Ge2RhRuYb (I-4m2) by DFT (r2SCAN) → energy above the ground-state hull 0.0 meV atom⁻¹, cohesive energy 5.09 eV atom⁻¹, D(EF) 0.81 per eV per atom, bare linear specific-heat coefficient γb 9.55 mJ/(mol K²), mass density 9.86 g cm⁻³, ΔEf with SOC -0.791 eV atom⁻¹
AuIn3Mg6 (P21/m) by DFT (r2SCAN) → energy above the ground-state hull 36 meV atom⁻¹, cohesive energy 2.31 eV atom⁻¹, D(EF) 0.35 per eV per atom, bare linear specific-heat coefficient γb 8.2 mJ/(mol K²), mass density 5.30 g cm⁻³, ΔEf with SOC -0.226 eV atom⁻¹
Zr6ZnGa2 (P-62m) by DFT (r2SCAN) → energy above the ground-state hull 54 meV atom⁻¹, cohesive energy 4.96 eV atom⁻¹, D(EF) 1.07 per eV per atom, bare linear specific-heat coefficient γb 22.77 mJ/(mol K²), mass density 6.76 g cm⁻³
zinc-blende Si0.5Ge0.5 (F-43m), pressurized to 6 GPa by DFT (PBEsol) → linear CTE α_avg (300 K) 2.084 10⁻⁶/K, Grüneisen coefficient at a temperature of 300 K 0.380, isobaric heat capacity at room temperature 21.11 J/(mol K), S at 298.15 K 24.95 J/(mol K)
TiNbWAl (P4mm) by DFT (r2SCAN) → energy above the ground-state hull 43 meV atom⁻¹, cohesive energy 5.92 eV atom⁻¹, D(EF) 0.53 per eV per atom, bare linear specific-heat coefficient γb 5.00 mJ/(mol K²), mass density 8.87 g cm⁻³, ΔEf with SOC -0.238 eV atom⁻¹
BaPt2P2 (P4/nmm) by DFT (r2SCAN) → energy above the ground-state hull 163 meV atom⁻¹, cohesive energy 4.92 eV atom⁻¹, D(EF) 0.51 per eV per atom, bare linear specific-heat coefficient γb 6.05 mJ/(mol K²), mass density 9.47 g cm⁻³, ΔEf with SOC -0.869 eV atom⁻¹
ZrTi2O (Cmmm) by PBEsol+DMFT → Sommerfeld coefficient γ 7.452 mJ/(mol K²)
HfMn4Zn (F-43m) by PBEsol+DMFT → Sommerfeld coefficient γ 28.998 mJ/(mol K²)
CsCl-type AlSc by DFT (PBEsol) → linear CTE α_avg (300 K) 12.82 10⁻⁶/K, Grüneisen coefficient at a temperature of 300 K 1.557, isobaric heat capacity at room temperature 46.58 J/(mol K), S at 298.15 K 53.62 J/(mol K)
K2Am3O6 (C2/m) by DFT (r2SCAN) → energy above the ground-state hull 28 meV atom⁻¹, cohesive energy 5.05 eV atom⁻¹, D(EF) 0.36 per eV per atom, bare linear specific-heat coefficient γb 9.3 mJ/(mol K²), mass density 7.31 g cm⁻³, ΔEf with SOC -2.793 eV atom⁻¹
MgSc5Se8 (F-43m) by r2SCAN+rVV10 → energy above the ground-state hull 78 meV atom⁻¹, cohesive energy 5.01 eV atom⁻¹, D(EF) 0.41 per eV per atom, bare linear specific-heat coefficient γb 13.6 mJ/(mol K²), mass density 4.21 g cm⁻³
Si3Y (I4/mmm) by DFT (r2SCAN) → energy above the ground-state hull 161 meV atom⁻¹, cohesive energy 4.85 eV atom⁻¹, D(EF) 0.34 per eV per atom, bare linear specific-heat coefficient γb 3.16 mJ/(mol K²), mass density 4.07 g cm⁻³
EuGeZn (P63/mmc) by DFT (r2SCAN) → energy above the ground-state hull 0.0 meV atom⁻¹, cohesive energy 3.18 eV atom⁻¹, D(EF) 0.52 per eV per atom, bare linear specific-heat coefficient γb 3.69 mJ/(mol K²), mass density 7.06 g cm⁻³
Al2Ga7 (P-31m) by DFT (r2SCAN) → energy above the ground-state hull 126 meV atom⁻¹, cohesive energy 2.88 eV atom⁻¹, D(EF) 0.36 per eV per atom, bare linear specific-heat coefficient γb 7.65 mJ/(mol K²), mass density 5.79 g cm⁻³
SrIrZnGa (R3m) by DFT (r2SCAN) → energy above the ground-state hull 41 meV atom⁻¹, cohesive energy 3.79 eV atom⁻¹, D(EF) 0.44 per eV per atom, bare linear specific-heat coefficient γb 4.12 mJ/(mol K²), mass density 7.72 g cm⁻³, ΔEf with SOC -0.473 eV atom⁻¹
copper(II) tungstate (CuWO4) (P-1) by DFT (r2SCAN) → 50 K vibrational entropy 10.8 J/(mol K), 100 K vibrational entropy 33.6 J/(mol K), 200 K vibrational entropy 81.0 J/(mol K), 298 K vibrational entropy 121.2 J/(mol K), 600 K vibrational entropy 208.8 J/(mol K), 1000 K vibrational entropy 280.8 J/(mol K)